{"compound": "ScPtCuAu", "space_group": "I-4m2", "method": "DFT-r2SCAN", "ħω_p [eV]": 4.87, "Fermi velocity v_F (rms) [×10⁵ m/s]": 6.32, "product of electrical resistivity ρ and carrier mean free path λ [×10⁻¹⁶ Ω m²]": 14.1, "minimum unscreened plasma frequency [eV]": 4.33, "largest principal value of ω_p [eV]": 5.81, "product of resistivity and electron mean free path along the most favourable axis [×10⁻¹⁶ Ω m²]": 9.37}
{"compound": "CuSi3P4", "space_group": "Fmm2, No. 42", "method": "DFT-r2SCAN", "bare Drude plasma energy [eV]": 3.78, "minimum unscreened plasma energy over polarizations [eV]": 1.68, "lowest plasmon energy ħω_pl [eV]": 1.72, "above-plasmon transparency window width [eV]": 0.00, "fraction of incident sunlight absorbed by an opaque specimen [%]": 60, "visible transmittance T_vis at a film thickness of 10 nm [%]": 51}
{"compound": "Hf5ZrO3", "space_group": "P31m, No. 157", "method": "DFT-r2SCAN", "frequency of the lowest Γ-point optical mode (negative values denote imaginary frequencies) [1/cm]": 98.00}
{"compound": "YAuS2", "space_group": "R-3m, No. 166", "system": "Mg_Y center, at the allowed chemical potentials that minimize its formation energy", "method": "r2SCAN+rVV10 with HSE06 band edges", "formation energy ΔE_f with the Fermi level at the center of the bandgap [eV]": 0.08}
{"compound": "Sn3S5", "space_group": "R3m, No. 160", "method": "HSE06 with spin-orbit coupling", "CBM spin splitting (HSE06) [meV]": 1, "energy gap E_g from the HSE06 hybrid functional with spin–orbit interaction [eV]": 1.08, "valence-band-edge spin splitting calculated with HSE06 [meV]": 6, "linear-in-k spin-splitting parameter of the conduction band edge from HSE06 [eV Å]": 0.02, "difference between the minimum direct gap and the fundamental gap (HSE06+SOC) [eV]": 0.93, "valence-band-edge valley splitting calculated with HSE06 [meV]": 6}
{"compound": "Mn22NiC6", "space_group": "Fm-3m, No. 225", "method": "DFT-r2SCAN", "magnetic moment [Bohr magnetons per atom]": 0.0}
{"compound": "Sc10BC", "space_group": "C2/m, No. 12", "method": "SOGGA", "near-Fermi-level density of states (DOS, window half-width ≈ 0.4 eV) [states/eV per atom]": 1.421}
{"compound": "Sc4AgInAl2", "space_group": "R-3m, No. 166", "method": "DFT-r2SCAN", "C11 [GPa]": 156, "C12 [GPa]": 53.7, "C13 [GPa]": 33.9, "C33 [GPa]": 175, "C44 [GPa]": 31.5, "C14 [GPa]": -29.2}
{"compound": "V11Ru(001) surface", "space_group": "Immm, No. 71", "system": "6.2 Å slab", "method": "DFT-r2SCAN", "workfunction [eV]": 4.9}
{"compound": "CsCuS4(010) surface", "space_group": "P212121, No. 19", "system": "top layer S, then S (out of CsS), Cs (out of CsS) and CuS", "method": "r2SCAN+rVV10", "surface energy [J/m2]": 0.4}
{"compound": "Sn3F8", "space_group": "P21/c, No. 14", "system": "V_F center, site 4e, (x, y, z) = (0.27, 0.69, 0.46), μ limit with the lowest defect E_form", "method": "r2SCAN+rVV10 with HSE06 band edges", "remark": "further charges may be stable", "formation energy at the VBM for charge state +1 [eV]": -0.82, "formation energy at the VBM for charge state 0 [eV]": 1.24, "formation energy at the VBM for charge state -1 [eV]": 3.11}
{"compound": "Cu4HgSn", "space_group": "F-43m", "method": "DFT-r2SCAN", "formation enthalpy [eV atom⁻¹]": 0.1}
{"compound": "Rh6Cu3AlIn2", "space_group": "C2/m, No. 12", "method": "DFT-r2SCAN", "frequency of the lowest Γ-point optical mode (negative values denote imaginary frequencies) [1/cm]": 58.78}
{"compound": "Sc5Ti", "space_group": "Cmmm, No. 65", "method": "DFT-r2SCAN", "C11 [GPa]": 95.7, "C12 [GPa]": 56.2, "C13 [GPa]": 29.2, "C22 [GPa]": 68.6, "C23 [GPa]": 56.1, "C33 [GPa]": 96.1}
{"compound": "CrFe2Rh", "space_group": "Pmm2", "method": "DFT-r2SCAN", "width of the energy range where the principal components of Re ε differ in sign [eV]": 0.00, "mean imaginary part of the interband dielectric function from 800 to 2500 nm": 49}
{"compound": "Nd6CO7", "space_group": "P312, No. 149", "method": "DFT-r2SCAN", "formation enthalpy [eV atom⁻¹]": -2.9}
{"compound": "Nb(110)/CdZnTe2(100) [zincblende (110)]", "method": "r2SCAN+rVV10", "remark": "this method failed a lab check: work of separation", "W_sep [J/m2]": 1.90}
{"compound": "CeTiF7", "space_group": "P21, No. 4", "method": "r2SCAN+U", "m*_DOS (electrons) [m_e]": 10, "N_c at 300 K [cm⁻³]": 8.5e+20, "energy offset of the next same-spin conduction band [eV]": 0.00, "energy offset to the CBM of the other spin channel [eV]": 0.03, "density-of-states mass m_d* for holes [m_e]": 29, "VB effective density of states at 300 K [cm⁻³]": 4e+21}
{"compound": "SrAgGe2O6", "space_group": "C2/c", "method": "DFT-r2SCAN", "atomic volume [Å3/atom]": 15}
{"compound": "CuSi", "space_group": "Immm", "system": "at 7.5 GPa", "method": "r2SCAN+rVV10", "remark": "doubtful", "⟨v_F⟩ [10⁵ m/s]": 8.439}
{"compound": "half-Heusler TaCoSn", "method": "DFT-r2SCAN", "phonon free energy F_ph(50 K) [meV/atom]": 34, "phonon free energy F_ph(100 K) [meV/atom]": 31, "phonon free energy F_ph(200 K) [meV/atom]": 15, "phonon free energy F_ph(298 K) [meV/atom]": -12, "phonon free energy F_ph(600 K) [meV/atom]": -137, "phonon free energy F_ph(1000 K) [meV/atom]": -362}
{"compound": "Ca5Sn3", "space_group": "I4/mcm, No. 140", "method": "DFT-r2SCAN", "Curie point [K]": 61, "T_MF [K]": 85, "Curie–Weiss temperature [K]": 85}
{"compound": "Mg5CdO6", "space_group": "C2/m, No. 12", "method": "DFT-HSE06", "ε_∞": 3.29, "optical refractive index": 1.81, "Δn": 0.005, "sub-bandgap reflectance": 0.084, "α_el [Å³ per formula unit]": 12.4}
{"compound": "CoHfTe2", "space_group": "Cmce, No. 64", "method": "r2SCAN+rVV10", "electronic density of states N(E_F) with SO coupling [per eV per atom]": 0.23}
{"compound": "BaCd", "space_group": "Cmcm", "system": "(111) surface", "method": "r2SCAN+rVV10", "workfunction [eV]": 2.6}
{"compound": "rock-salt SrS", "space_group": "Fm-3m, No. 225", "system": "Na_Sr center, at the allowed chemical potentials that minimize its formation energy", "method": "r2SCAN+rVV10 with HSE06 band edges", "remark": "further charges may be stable", "formation energy ΔE_f with the Fermi level at the center of the bandgap [eV]": -0.04}
{"compound": "Ba3Sc2TeO9", "space_group": "P63mc, No. 186", "method": "DFT-HSE06", "calculated band gap E_g [eV]": 5.0}
{"compound": "La2ScZrP4", "space_group": "P2/m, No. 10", "method": "DFT-r2SCAN", "C11 [GPa]": 167, "C12 [GPa]": 49.6, "C13 [GPa]": 67.0, "C22 [GPa]": 167, "C23 [GPa]": 66.7, "C33 [GPa]": 167}
{"compound": "ordered AlP0.25As0.25Sb0.5", "space_group": "Pmm2, No. 25", "method": "SevenNet-l3i5 (machine-learned potential)", "bulk modulus K [GPa]": 61}
{"compound": "YP5", "space_group": "P21/m", "method": "HSE06 with spin–orbit coupling", "Seebeck coefficient along the maximum-conductivity direction at zero doping and T = 600 K [μV K⁻¹]": -263, "Seebeck coefficient along the maximum-conductivity direction at zero doping and T = 900 K [μV K⁻¹]": -224, "thermopower S at 600 K (undoped, direction of second-highest electrical conductivity) [μV K⁻¹]": -381, "thermopower S at 900 K (undoped, direction of second-highest electrical conductivity) [μV K⁻¹]": -319}
{"compound": "ordered La3AsSb0.5P0.5Bi", "space_group": "C2/m, No. 12", "method": "DFT-HSE06", "calculated band gap E_g [eV]": 0.0}
{"compound": "NiVBr6", "space_group": "P-31m, No. 162", "method": "DFT-HSE06", "calculated band gap E_g [eV]": 1.4}